Simulation summary

Q: What does r2SCAN+rVV10 give for non-crystalline C95Si5 (2.289 g/cc) (remark: a learned potential made the glass; this method failed its lab check; its conductivities tend to be low)?
A: The Allen-Feldman thermal conductivity at 300 K is 1.64 W/(m K) and the thermal diffusivity at 300 K is 0.939 mm²/s.

Task: estimate the r2SCAN result for CaPt4Ge12 (Im-3, #204) (remark: metallic, and in good metals electrons carry most of the heat).
Answer: bulk over shear modulus 8.43, longitudinal sound speed 3.88 km/s, transverse sound speed 1.24 km/s, mean sound speed 1.41 km/s, Debye temperature 158 K and minimum lattice thermal conductivity 0.50 W/(m K)